DFT results

r²SCAN run on Nb6PtGa (Pm-3) finished: total spin moment (SOC included) = 0.44 μB per formula unit
r²SCAN+U run on Mn5Sn(PO4)6 (P1) finished: total spin moment (SOC included) = 5.00 μB per formula unit
r²SCAN+U run on Ba4YU3O12 (C2/m) finished: total spin moment (SOC included) = 4.73 μB per formula unit